Computed values

When CsI (CsCl type, Pm-3m) at ambient pressure is measured, the heat capacity is 52.8 J/(mol K). When CsI (Pm-3m) at ambient pressure is measured, the linear thermal expansion coefficient is 50 10⁻⁶/K (298 to 323 K) and the Grüneisen parameter is 1.94. When CsI (cubic, Pm-3m) at ambient pressure is measured, the standard entropy is 123 J/(mol K). When B2 CsI (external pressure of 1 GPa) is calculated with PET-OMAD-S (machine-learned potential), the coefficient of linear expansion at 300 K averaged over the three principal axes is 29.89 ppm/K, the Grüneisen coefficient at a temperature of 300 K is 1.581, the heat capacity Cp at 300 K is 51.68 J/(mol K) and the entropy at 298.15 K is 117.88 J/(mol K).
We ran PBEsol+DMFT on RuSn (Pm-3m) (on the lattice of RuAl) and found that its Sommerfeld coefficient γ is 1.668 mJ/(mol K²).
We ran PBEsol+DMFT on Ru₂Y₂Zn (#71) (shear strain of +3.6% between the [010] and [100] directions) and found that its Sommerfeld coefficient γ is 13.145 mJ/(mol K²).
We ran r2SCAN+rVV10 on glassy Al₂₉Hf₇.₄La₆.₉O₃₂.₉N₂₃.₈ (remark: a learned potential made the glass) and found that its vibrational entropy at 300 K is 1.98 k_B per atom and its zero-point energy (ZPE) is 81.1 meV per atom.
When AuCr₄InS₈ (#216) is calculated with r2SCAN, the isochoric molar heat capacity at 50 K is 62 J/(mol K), the isochoric molar heat capacity at 100 K is 155 J/(mol K), the isochoric molar heat capacity at 200 K is 269 J/(mol K), the isochoric molar heat capacity at 298 K is 309 J/(mol K), the isochoric molar heat capacity at 600 K is 339 J/(mol K) and the isochoric molar heat capacity at 1000 K is 346 J/(mol K).
When IrPt (#166) is calculated with r2SCAN, the distance to the convex hull is 25 meV per atom, the E_coh per atom is 6.38 eV/atom, the DOS at the Fermi level is 1.24 per eV per atom, the γ_bare is 5.86 mJ/(mol K²), the volumetric mass density is 21.8 g/cm3 and the formation energy with SOC is 0.030 eV/atom.
When 2H-CuGaO₂ (#194) is calculated with r2SCAN, the isochoric molar heat capacity at 50 K is 14.0 J/(mol K), the isochoric molar heat capacity at 100 K is 32.8 J/(mol K), the isochoric molar heat capacity at 200 K is 60.8 J/(mol K), the isochoric molar heat capacity at 298 K is 76.8 J/(mol K), the isochoric molar heat capacity at 600 K is 92.8 J/(mol K) and the isochoric molar heat capacity at 1000 K is 97.2 J/(mol K).
When Pd₃Ru₃Ta₂ (#47) is calculated with r2SCAN, the distance to the convex hull is 52 meV per atom, the E_coh per atom is 6.21 eV/atom, the DOS at the Fermi level is 0.61 per eV per atom, the γ_bare is 11.52 mJ/(mol K²), the volumetric mass density is 13.84 g/cm3 and the formation energy with SOC is -0.324 eV/atom.